DFT results

| Crystal | Space group | Functional | Result |
|---|---|---|---|
| intermetallic Sc₅Ir₄Zn | P4/mmm, No. 123 | r2SCAN | ΔE_hull 2 meV/atom; E_coh 6.01 eV atom⁻¹; electronic density of states at the Fermi level N(EF) 0.21 per eV per atom; γ_bare 5.0 mJ/(mol K²); density ρ 10.4 g/cm3; SOC-corrected formation energy -0.982 eV atom⁻¹ |
| lithium iron arsenide (LiFeAs) | P4/nmm, No. 129 | r2SCAN | vibrational entropy at 50 K 5.7 J/(mol K); vibrational entropy at 100 K 23.1 J/(mol K); vibrational entropy at 200 K 58.5 J/(mol K); vibrational entropy at 298 K 84.3 J/(mol K); vibrational entropy at 600 K 134.1 J/(mol K); vibrational entropy at 1000 K 171.9 J/(mol K) |